Compound; Space group; Functional; Thermal expansion along c at 300 K by a learned potential [10⁻⁶/K]
cubic intermetallic RuPd₃Al₄; Im3̄m, cubic; a learned potential, quasi-harmonic to first order, on a structure that the potential relaxed and DFT didn't; 11.3
orthorhombic lutetium magnesium cobalt boride LuMgCo₂B₈; Amm2, orthorhombic; PET-OMat, quasi-harmonic to first order, on a structure that the potential relaxed and DFT didn't; 5.5
cubic cerium iridium oxide Ce₂Ir₂O₇; Fd3̄m, cubic; a learned potential, quasi-harmonic to first order, on a structure that the potential relaxed and DFT didn't; 9.2
tetragonal intermetallic Tb₂Pd₂In; P4/mbm, tetragonal; a learned potential, quasi-harmonic to first order, on a structure that the potential relaxed and DFT didn't; 8.1
cubic magnesium rhodium germanide MgRh₂Ge; Fm3̄m, cubic; a learned potential, quasi-harmonic to first order, on a structure that the potential relaxed and DFT didn't; 11.1
hexagonal intermetallic ScZr₃Nb₂Sn₃; P6₃/mcm, hexagonal; a learned potential, quasi-harmonic to first order, on a structure that the potential relaxed and DFT didn't; 12.0
rhombohedral CoCuDySmO₆; R3, rhombohedral; a learned potential, quasi-harmonic to first order, on a structure that the potential relaxed and DFT didn't; 14.4
double perovskite MoCoBa₂O₆; -; a learned potential, quasi-harmonic to first order, on a structure that the potential relaxed and DFT didn't; 10.1
KCuIn2S4; I-4m2; PET-MAD, quasi-harmonic to first order, on a structure that the potential relaxed and DFT didn't; 12.6
ScNbSnB2; P3m1; a learned potential, quasi-harmonic to first order, on a structure that the potential relaxed and DFT didn't; 7.3
cubic intermetallic Hf₂NbZn; Fm3̄m, cubic; a learned potential, quasi-harmonic to first order, on a structure that the potential relaxed and DFT didn't; 9.0